Computed values

PBE predicts that the indium gallium phosphide In2GaP3 [P3m1] has a conventional cell volume of 147.2 Å³ and a number of formula units Z of 1. PBEsol gives HgZn3Se3Te [P3m1] a conventional cell volume of 201.2 Å³ and a number of formula units Z of 1. PBE predicts that ordered Ca2AlTa0.5Nb0.5O6 [I4/mmm] has a conventional cell volume of 473.2 Å³ and a number of atoms in the cell of 40. r2SCAN gives Ga3N2P [P3m1] a conventional cell volume of 169.0 Å³ and a number of atoms in the cell of 12. r2SCAN gives Co2P (dicobalt phosphide) [Amm2] a conventional cell volume (Z = 6) of 191.5 Å³. GFN1-xTB (tight binding) gives SnSi2Ge [Cm] a conventional cell volume of 396.0 Å³ and a number of atoms in the cell of 16. PET-OMAD-S (machine-learned potential) gives the potassium carbide KC [I41/acd] a conventional cell volume (32 atoms) of 816.6 Å³. PET-OMAD-S (machine-learned potential) gives SbNb2VO10 [Pm] a conventional cell volume of 184.0 Å³, a number of atoms in the cell of 14 and a volume per atom of 13.14 Å³. r²SCAN+rVV10 predicts that RbLiMnTe2 [I-4m2] has a conventional cell volume of 300.8 Å³ and a number of atoms in the cell of 10. r2SCAN predicts that the manganese silver oxide MnAg11O2 [P2/m] has a conventional cell volume of 444.4 Å³ and a number of formula units Z of 2. PBEsol predicts that the silver thallium vanadium fluoride AgTlVF6 [F-43m] has a conventional cell volume of 608.1 Å³ and a number of atoms in the cell of 36. HSE06 predicts that TaNb2Mo2Rh intermetallic [I4mm] has a conventional cell volume of 390.9 Å³, a number of atoms in the cell of 24 and a volume per atom of 16.29 Å³. r2SCAN gives TiCoAl2 intermetallic [Cmmm] a conventional cell volume (8 atoms) of 108.8 Å³. rev-vdW-DF2 gives TaW3 [Immm] a conventional cell volume (Z = 2) of 130.7 Å³. r2SCAN predicts that scheelite lanthanum orthoniobate has a conventional cell volume (24 atoms) of 338.8 Å³ and a volume per atom of 14.12 Å³. vdW-DF gives N3Cl (chlorine azide) [Cmc21] a conventional cell volume of 300.2 Å³ and a number of formula units Z of 4. r2SCAN predicts that VMn2Sb3 [R-3c] has a conventional cell volume (hexagonal axes, 36 atoms) of 776.5 Å³ and a volume per atom of 21.57 Å³. PET-OMat-S (machine-learned potential) predicts that Hg3SSeTe [P3m1] has a conventional cell volume (12 atoms) of 377.7 Å³. PBEsol predicts that the lithium iron oxide Li2FeO3 [C2/m] has a conventional cell volume (24 atoms) of 191.1 Å³. PBE gives the platinum nickel silicide PtNi3Si4 [P4/mmm] a conventional cell volume of 97.51 Å³ and a number of formula units Z of 1. PET-OMat-S (machine-learned potential) predicts that the scandium cobalt silicide Sc2Co3Si [P63/mmc] has a conventional cell volume (12 atoms) of 163.5 Å³. PET-OMat-S (machine-learned potential) gives the calcium lanthanum nitride CaLa4N4 [I4/m] a conventional cell volume (Z = 2) of 368.4 Å³. HSE06 gives TaNS2F6 [R-3] a conventional cell volume (hexagonal axes, 30 atoms) of 589.8 Å³. PBEsol gives Mo3Ni2Al4 intermetallic [C222] a conventional cell volume of 251.9 Å³ and a number of atoms in the cell of 18.